DFT results

r2SCAN predicts that Yb2Co17 (P63/mmc) has an average volume per atom of 12 Å³/atom.
r2SCAN+rVV10 with HSE06 band edges predicts that Te vacancy in Sr3Te2S (I4/mmm) (in the growth that favours it most) (remark: further charges may be stable) has a formation energy at the VBM for charge state +2 of -2.59 eV, a formation energy at the VBM for charge state +1 of -1.67 eV and a formation energy at the VBM for charge state 0 of 0.38 eV.
r2SCAN + spin-orbit coupling predicts that electrons in BaCu2SnSeS3 (P1) has a peak relaxation-time-normalized power factor at 300 K of 2.3 ×10¹⁰ W/(m K² s), a peak relaxation-time-normalized power factor at 600 K of 6.1 ×10¹⁰ W/(m K² s) and a peak relaxation-time-normalized power factor at 900 K of 11 ×10¹⁰ W/(m K² s).
r2SCAN with HSE06 band edges predicts that interstitial Cu in rutile MgF2 (P42/mnm) (in the growth that favours it most) has a formation energy with the Fermi level at midgap of 3.29 eV.
MGGAC gives Ca6AlGaO2 (Fm-3m) a calculated band-gap energy of 0.0 eV.
r2SCAN+U predicts that triclinic C2KO6V (P-1) has a density of states effective mass for electrons of 7.6 m₀, a conduction-band effective DOS at 300 K of 5.2e+20 cm⁻³, an energy offset of the next same-spin conduction band of 1.19 eV, a hole eff. mass of 22 m₀, a valence-band density-of-states effective mass of 21 m₀ and an effective density of states in the valence band at 300 K of 2.5e+21 cm⁻³.
PBEsol gives tetragonal N2TaVZr2 (P4mm) a formation energy per atom of -1.3 eV/atom.
PET-OMAD-S+D3(BJ) (machine-learned potential) gives cubic CLiY (F-43m) a lowest optical phonon frequency at Γ (imaginary shown as negative) of 408.3 1/cm.
HSE06 gives spinel Al2HgS4 a calculated band-gap energy of 2.4 eV.
r2SCAN gives tetragonal InTaTi2 (P4/mmm) a G of 60.4 GPa, a modulus of elasticity in tension of 155 GPa, a lateral contraction ratio ν of 0.28, a volumetric mass density of 8.84 g/cm^3, an incompressibility K of 118 GPa and a universal anisotropy of 1.1.
AMSET without the carriers' screening of phonons (r2SCAN's bands fitted to HSE06's, with spin-orbit coupling) gives LiGaSe2 (I-42d) a μh (AMSET, 600 K) of 11 cm²/Vs, a p-type PF_max (AMSET, 600 K) of 8.3 μW/(cm K²), a p-type Seebeck coefficient S (10¹⁹ cm⁻³, 600 K, AMSET) of 394 uV/K, a figure of merit zT at 600 K and optimal hole doping, using an assumed value of κl of 0.34, an AMSET hole mobility along the second-best axis at 600 K of 10 cm²/Vs and a polar optical phonon scattering rate of holes in the pure crystal at 600 K of 183.9 per ps.
r2SCAN+rVV10 predicts that PdPtTe3 (R-3m) has a η of the EFG at Pd of 0.00.
HSE06 gives cubic AsAuF6 (Ia-3) an electronic contribution to the dielectric constant of 2.46, an index of refraction of 1.57, a Δn of 0.000, a R (below Eg) of 0.049 and an electronic part of the polarisability (αel) of 8.40 Å³ per formula unit.
r2SCAN predicts that orthorhombic AgGeRhS4 (Imma) has a valence-band separation Ev1 − Ev2 of 0.02 eV.
r2SCAN predicts that cubic FeTeTi (F-43m) has a Fe-projected mean phonon frequency of 247 1/cm, a Ti-projected mean phonon frequency of 238 1/cm and a Te-projected mean phonon frequency of 165 1/cm.
r2SCAN + spin-orbit coupling predicts that holes in monoclinic P7Y (P2_1/c) (remark: The undoped crystal's own electrons and holes change the coefficient by 10 μV/K or more up to 10¹⁸ per cm³ at 600 K and up to 10¹⁹ at 900 K, and the second set's often at heavier doping and lower temperature too. Those values, of which some even have their sign reversed, hang on the gap, and on giving electrons and holes the same relaxation time. r2SCAN usually makes a gap too narrow. HSE06 gives these bands a gap of 1.14 eV) has a thermopower S with 1e+18 carriers/cm³ at 600 K of 631 uV/K, a thermopower S with 1e+19 carriers/cm³ at 600 K of 465 uV/K, a thermopower S with 1e+20 carriers/cm³ at 600 K of 269 uV/K and a thermopower S with 1e+21 carriers/cm³ at 600 K of 91 uV/K.
r2SCAN+rVV10 with HSE06 band edges predicts that the F-43m TiPtSn(110)/P6_3/mmc BN(0001) heterointerface has a ΔEv (TiPtSn relative to BN) of 2.49 eV and a ΔEc (TiPtSn relative to BN) of -1.82 eV.
r2SCAN with HSE06 band edges gives the hydrogen interstitial in sillenite Bi12O20Ti (under the most favorable growth conditions for the defect) a formation energy with the Fermi level at midgap of 0.21 eV.
r2SCAN + spin-orbit coupling gives holes in monoclinic MoO7SeZn2 (P2_1) (remark: The holes are so heavy that they may hop rather than move in bands, which the calculation assumes) a thermopower S with 1e+18 carriers/cm³ at 900 K of 824 uV/K, a thermopower S with 1e+19 carriers/cm³ at 900 K of 626 uV/K, a thermopower S with 1e+20 carriers/cm³ at 900 K of 427 uV/K and a thermopower S with 1e+21 carriers/cm³ at 900 K of 229 uV/K.
r2SCAN gives Ti3GeO8 (C222) (remark: signs depend on the cell's orientation) a nonlinear optical coefficient d14 of 6.76 pm/V.
r2SCAN gives orthorhombic FeHf8Te6 (Pmmn) a Fe spin moment magnitude (with SOC) of 1.53 μ_B.
r2SCAN+rVV10 gives C2/m As2Te3(201) on top of F-43m GaSb(110) a work of separation of 0.30 J/m², a shortest nearest-neighbor distance across the interface of 2.73 Å and an interface dipole potential step ΔV of -0.08 eV.
r2SCAN+rVV10 shifted to the HSE06 gap predicts that Cs3Bi3SnS8 (R-3m) has a calculated optical absorption onset relative to Eg of 0.72 eV, a threshold energy for direct absorption of 10 per micrometer of 3.26 eV, a direct optical absorption coefficient α at λ = 589 nm of 0.00 per μm and a maximum theoretical PV efficiency for a 0.5-micrometer-thick absorber (direct absorption only) of 8.2 %.
MACE-MPA-0 (machine-learned potential) predicts that cubic Co4ReY (F-43m) has a lowest optical phonon frequency at Γ (imaginary shown as negative) of -31.46 1/cm.